Simulation summary

When VPtSi (P6$_3$/mmc) is calculated with r²SCAN, the volume of the unit cell is 84.54 Å³, the number of formula units Z is 2 and the volume per atom is 14.09 Å³. When In$_3$GaBi$_4$ (P-43m) is calculated with r²SCAN+rVV10, the volume of the conventional unit cell is 258.7 Å³ and the number of formula units Z is 1. When Ti11SnN11 (P4/mmm) is calculated with r²SCAN, the unit cell volume (Z = 1) is 241.7 Å³. When Rh$_2$InSn (P4/mmm) is calculated with LDA, the volume of the unit cell (Z = 1) is 64.51 Å³. When AlB$_3$PSb$_2$As (Pm) is calculated with r²SCAN, the unit cell volume (Z = 1) is 141.7 Å³. When Cu$_4$CrTeBr$_6$ (I-4m2) is calculated with r²SCAN+U, the unit cell volume (24 atoms) is 703.7 Å³. When CuSbS$_2$ (R3m) is calculated with GGA-PBEsol, the unit cell volume (hexagonal axes, 12 atoms) is 271.3 Å³. We ran GGA-PBEsol on K$_2$SCl$_6$ (Fm-3m) and found that its volume of the conventional unit cell is 897.2 Å³ and its number of formula units Z is 4. When HfInZn (P4/nmm) is calculated with vdW-DF-cx, the unit cell volume is 121.2 Å³, the number of atoms in the cell is 6 and the volume per atom is 20.20 Å³. We ran r²SCAN on BaSrSi (F-43m) and found that its cell volume (Z = 4) is 481.6 Å³ and its volume per atom is 40.13 Å³. We ran r²SCAN on La$_3$ScO$_6$ (R3) and found that its unit cell volume (hexagonal axes) is 471.2 Å³ and its number of formula units Z is 3. We ran PBE0-1/3 on In$_3$GaSb$_4$ (I-42m) and found that its volume of the conventional unit cell is 525.7 Å³, its number of formula units Z is 2 and its volume per atom is 32.86 Å³. When Pd$_6$FeAl$_2$ (Fmmm) is calculated with SevenNet-0 (machine-learned potential) (remark: doubtful: it relaxed to a cell whose proportions differ from the given one's by over 8%), the unit cell volume (36 atoms) is 526.1 Å³. When Hf4AlN2Te (P-6m2) is calculated with MACE-MPA-0 (machine-learned potential), the unit cell volume is 130.2 Å³ and the number of atoms in the cell is 8. When Sc$_3$Hf$_2$Ti$_3$N$_8$ (C2/m) is calculated with SevenNet-0 (machine-learned potential), the unit-cell volume (32 atoms) is 347.9 Å³. We ran TPSS on Ba4AlFeNb2O12 (Amm2) (remark: doubtful) and found that its unit cell volume (Z = 2) is 522.0 Å³ and its volume per atom is 13.05 Å³. When Ti$_3$Al (Pmmn) is calculated with MACE-MPA-0 (machine-learned potential), the unit cell volume (8 atoms) is 133.1 Å³. We ran GGA-PBEsol on CsMgBi (P4/nmm) and found that its volume of the conventional unit cell is 224.3 Å³ and its number of formula units Z is 2. When Cd$_3$ZnS$_4$ (Cmmm) is calculated with PET-OMat-S (machine-learned potential), the unit cell volume (16 atoms) is 324.0 Å³. When PtNiGeSi (Pm) is calculated with GGA-PBE, the volume of the unit cell (Z = 2) is 117.6 Å³. We ran GGA-PBEsol on Mo$_5$WPt$_2$ (C2/m) and found that its unit-cell volume is 244.9 Å³ and its number of atoms in the cell is 16. When Co2CdGe2 (C2/m) is calculated with SG4, the unit cell volume is 146.8 Å³ and the number of atoms in the cell is 10. We ran r²SCAN on MgGa$_2$SiO$_6$ (Aem2) and found that its unit cell volume (Z = 8) is 801.6 Å³ and its volume per atom is 10.02 Å³. We ran r²SCAN+rVV10 on TaF$_5$ (I4/m) and found that its cell volume V (Z = 2) is 158.2 Å³. We ran HSE on CsYBeSe3 (Cmcm) and found that its unit cell volume (Z = 4) is 706.3 Å³ and its volume per atom is 29.43 Å³. We ran r²SCAN on antiperovskite NTi3Tl and found that its unit cell volume is 73.84 Å³ and its number of formula units Z is 1. We ran r²SCAN+rVV10 on LiIn$_2$SnBr$_5$ (Cmc2$_1$) and found that its cell volume is 1098 Å³ and its number of formula units Z is 4. We ran LDA on In$_2$SbSe (C2/m) and found that its conventional cell volume (8 atoms) is 202.4 Å³ and its volume per atom is 25.29 Å³. We ran BEEF-vdW on SrPtWO6 (P312) and found that its cell volume (9 atoms) is 132.7 Å³ and its volume per atom is 14.74 Å³. When HfWN (P3m1) is calculated with GGA-PBEsol, the unit cell volume is 40.18 Å³, the number of formula units Z is 1 and the volume per atom is 13.39 Å³. We ran r²SCAN on Ti$_2$Ni (Cmmm) and found that its unit cell volume is 427.8 Å³, its number of atoms in the cell is 30 and its volume per atom is 14.26 Å³. We ran GGA-PBEsol on MoCo$_4$ (I4/m) and found that its unit-cell volume is 110.8 Å³ and its number of formula units Z is 2.